First-principles data

| Formula | Symmetry | System | Method | Result |
|---|---|---|---|---|
| Nb5Ru6In | P2/m | 99Ru Mössbauer spectrum | r²SCAN | mean isomer shift against Ru metal -0.09 mm/s |
| Ca₄Sb₂Se₃Cl₂ | R3̄m | - | optB86b-vdW | density 3.79 g/cm³; energy above competing phases 34 meV/atom |